Calculated properties

tetragonal Al5P3Sb2 (I-4m2)
functional: HSE06
computed band gap Eg: 1.53 eV